DFT results

[the study of a defect in DD-RSH-CAM (on r2SCAN+rVV10's structures)] KLi2PSe4 [#121], H_i defect: defect acceptor ionization energy E_A − E_V from DD-RSH-CAM = 2.25 eV, DD-RSH-CAM energy separation between the deepest defect level and the nearer of the VBM and CBM = 0.81 eV, interstitial H donor level below the CBM (DD-RSH-CAM) = 0.81 eV